Simulation summary

ZnMg₂Te₃ in Cc, #9, lithium substituting for zinc; r2SCAN+rVV10 with HSE06 band edges (remark: further charges may be stable); zero phonon line (electron capture at charge 0): 2.47 eV
Zn5Ga4Al in Pmmn; r²SCAN; volume: 16.6 Å³ per atom
TlScSnTe3 in P21/m; r2SCAN+rVV10; formation energy: -0.78 eV per atom
L11 PtCu in R-3m, at 9 GPa; r²SCAN (remark: without LO-TO splitting); highest zone-center phonon frequency: 263 cm⁻¹
Ta4FeGe3 in I4/mcm; r²SCAN; magnetisation: 0.26 T; spin polarisation at Fermi level: -17 %
Li6Sr3Ta2O11 in Pmma; r²SCAN; highest polar longitudinal frequency: 825 cm-1
Mg₄SSe₂Te in Ama2, #40; GW (G0W0@HSE06); onset of strong absorption (10 per μm): 5.352 eV; reflectance at 589 nm: 12.45 %; refractive index at 589 nm: 2.090; extinction coefficient at 589 nm: 0.000; refractive index at 193 nm: 3.274; extinction coefficient at 193 nm: 1.283
Mg₂NaK₃Cl₈ in P-3m1, #164; r2SCAN+rVV10; mean Bader charge (K): 0.89 e; mean Bader charge (Na): 0.88 e; mean Bader charge (Mg): 1.72 e; mean Bader charge (Cl): -0.87 e
AlBa₂AsO₆ in Fm-3m, #225; r²SCAN; volume: 11.8 Å³ per atom
skutterudite NiSb₃; r²SCAN; volume: 24.2 Å³ per atom
AgRaO₂ in P4/mmm, #123; r²SCAN; daylight through a 10 nm film: 90 %; width of hyperbolic range: 1.69 eV; mean interband ε2 from 800 to 2500 nm: 0.61
PaHgCl₄ in Imma, #74; r2SCAN+rVV10; nearest neighbours (Pa–Cl): 2.53 Å; nearest neighbours (Hg–Cl): 3.63 Å
Bi₂Ir in C2/m, #12; r2SCAN+rVV10; formation energy: -0.01 eV per atom
Y₄O₄Se₃ in Amm2, #38; r²SCAN; electronic permittivity: 7.73; ionic permittivity: 15.6; refractive index: 2.78; birefringence: 1.416; reflectance below the gap: 0.222; electronic polarisability: 32.7 Å³ per formula unit
SnNi₃ in I4/mmm, #139, aluminum substituting for tin, 1 out of 8; HSE06; substitution energy: -0.72 eV
FrSrSb in P4/nmm; r2SCAN+rVV10 shifted to the HSE06 gap; theoretical onset above band gap: 0.45 eV; onset of direct absorption at 10 per μm: 2.25 eV; direct absorption at 589 nm: 1.3 per μm; efficiency of an ideal solar cell 0.5 μm thick by direct absorption: 15.9 %